DFT results

Formula & Symmetry & Functional & Result \\
\hline
tetragonal Zr4Ti4SiGe3 & #107 & PET-MAD-S 1.6 (machine-learned potential) & volume of the conventional unit cell (24 atoms) 436.8 Å³; volume per atom 18.20 Å³ \\
tetragonal ZrPt2Mg & #131 & HSE06 & conventional cell volume 278.9 Å³; number of atoms in the cell 16; volume per atom 17.43 Å³ \\